First-principles data

InGaAsSb [Pmm2] | PET-OMAD-S (machine-learned potential) | lowest optical phonon frequency at Γ (imaginary shown as negative) 49.75 1/cm | direction-averaged CLTE at 300 K 5.960 10⁻⁶/K | macroscopic Grüneisen parameter at 300 K 0.639 | constant-pressure heat capacity (Cp) at 300 K 95.72 J/(mol K) | third-law entropy at 298.15 K 158.76 J/(mol K)